Computed values

At the r²SCAN level, CeVO4Cl (space group C2/m) (remark: without LO-TO splitting) shows a highest-frequency Γ mode without LO–TO splitting of 906 1/cm.
At the r2SCAN+U, with HSE06's ε∞ level, Li7 O16 W5 (space group P1, #1) shows a static dielectric constant of 16.
According to r2SCAN+D3(BJ)-ATM+SOC, Ti4Ru3Ag (space group Pmmm) has a density of states within about 0.2 eV of the Fermi energy of 0.660 states/eV per atom.
According to PBEsol+DMFT, FePt9Ga2 (space group P4/mmm) (remark: not the ground state) has a maximum PM-phase persistent d-shell moment of 2.919 μB and a maximum equal-time d-shell moment of 3.049 μB.
At the r²SCAN level, ZrW₂O₈ (zirconium tungstate) (space group Pmn2₁, #31) shows a heat of formation of -2.7 eV atom⁻¹.
According to r2SCAN+D3(BJ), S2 Se4 Ti3 (space group P3m1, #156) (biaxially strained by +1% in the (0001) plane, cell otherwise fixed) has a softest optical mode frequency at q = 0 (negative if unstable) of 25.21 1/cm.
According to r2SCAN+U, Fe1 Gd1 O4 (space group I4₁/amd, #141) has a NV (300 K) of 2.3e+19 cm^-3, an E(VB) − E(VB−1) in the spin channel of the valence-band maximum of 0.57 eV and a splitting between the highest spin-up and highest spin-down valence states of 1.14 eV.
At the r2SCAN+rVV10 level, Cr1 Ge1 Na1 S3 (space group P2₁/m, #11) shows an intralayer electron effective mass of 1.6 m0, an n-type DOS effective mass of 4.9 m0, a CB effective density of states at room temperature of 2.7e+20 cm^-3, an energy separation to the next conduction band of the same spin of 0.03 eV, an effective mass (holes) of 1.2 m0 and an in-plane mh* of 1.6 m0.
According to r2SCAN+rVV10, a nanosheet of O3 Pd1 Te1 (space group P2₁/m, #11) (1L nanosheet) has an energy of cleavage of 0.8 J m-2.
According to HSE06 with spin–orbit coupling, electron carriers in Ba7 F8 In2 Se6 (space group C2/m, #12) has a peak thermoelectric power factor per relaxation time at room temperature of 5.1 ×10¹⁰ W/(m K² s), a peak thermoelectric power factor per relaxation time at 600 K of 11 ×10¹⁰ W/(m K² s) and a peak thermoelectric power factor per relaxation time at 900 K of 17 ×10¹⁰ W/(m K² s).
According to GGA-PBEsol, Al1 Hf2 Zr1 (space group P4/mmm, #123) has a bulk modulus K of 113 GPa.
At the r2SCAN+rVV10 level, As1 Sr2 (space group I4/mmm, #139) (remark: may be too low, without LO-TO splitting) shows a highest lattice vibrational frequency of 174 1/cm.
According to r²SCAN, In2 Th3 Y1 (space group Fmm2, #42) has a bulk modulus K of 63 GPa.
According to r²SCAN, BaSeO4 (space group I41/a) has a NN Se–O separation of 1.65 Å and a NN Ba–O separation of 2.77 Å.
At the r2SCAN+U level, F4 Mn1 Tl2 (space group I4/mmm, #139) shows an average Bader volume per Tl atom of 28.3 Å3, an average Bader volume per Mn atom of 9.4 Å3 and an average Bader volume per F atom of 14.2 Å3.
At the r²SCAN level, a Ti₂AlC contact to Ga₂AsP(110) shows an areal energy density of the interface of -0.26 J m-2.